formula	symmetry	method	result
monoclinic Ca$_{8}$Pd$_{2}$Al	No. 12	DFT (r2SCAN)	field gradient Vzz (Pd) -2.02 ×10²¹ V/m²; field gradient's asymmetry (Pd) 0.16; quadrupole coupling size (Pd) 32.2 MHz; highest NQR line (Pd) 9.62 MHz; field gradient Vzz (Al) -0.40 ×10²¹ V/m²; field gradient's asymmetry (Al) 0.71
hexagonal Sc$_{3}$Pd$_{3}$Al$_{2}$	No. 193	DFT (r2SCAN)	permittivity at 633 nm (ε1) -5.1; permittivity at 633 nm (ε2) 17